Computed values

Calculations on brookite (TiO₂) with r2SCAN yield a mean force-constant self-term for Ti of 319 N/m and a mean force-constant self-term for O of 214 N/m. Calculations on GdPd₂Si₂ in I4/mmm with r2SCAN yield a mean force-constant self-term for Gd of 98 N/m, a mean force-constant self-term for Pd of 116 N/m and a mean force-constant self-term for Si of 152 N/m. Calculations on CuPtWO₆ in Pc with r2SCAN yield a mean force-constant self-term for Cu of 169 N/m, a mean force-constant self-term for Pt of 671 N/m, a mean force-constant self-term for W of 526 N/m and a mean force-constant self-term for O of 249 N/m. Calculations on Cu₂HgSiTe₂Se₂ in C2 with r2SCAN+rVV10 yield a mean force-constant self-term for Cu of 66 N/m, a mean force-constant self-term for Hg of 64 N/m, a mean force-constant self-term for Si of 191 N/m, a mean force-constant self-term for Te of 135 N/m and a mean force-constant self-term for Se of 134 N/m. With r2SCAN, we obtain for BaSr₂Ca₂F₁₀ in I4/mmm a mean force-constant self-term for Ba of 144 N/m, a mean force-constant self-term for Sr of 142 N/m, a mean force-constant self-term for Ca of 108 N/m and a mean force-constant self-term for F of 75 N/m. Calculations on BaFe₂(P₂O₇)F₂ in Pmmn with r2SCAN+U yield a mean force-constant self-term for Ba of 95 N/m, a mean force-constant self-term for Fe of 163 N/m, a mean force-constant self-term for P of 1036 N/m, a mean force-constant self-term for O of 368 N/m and a mean force-constant self-term for F of 54 N/m. With r2SCAN+U, we obtain for V₂SiO₄ in Pnma a mean force-constant self-term for V of 223 N/m, a mean force-constant self-term for Si of 712 N/m and a mean force-constant self-term for O of 290 N/m. Calculations on SrSnS₂ in P2₁/c with r2SCAN+rVV10 yield a mean force-constant self-term for Sr of 72 N/m, a mean force-constant self-term for Sn of 102 N/m and a mean force-constant self-term for S of 88 N/m.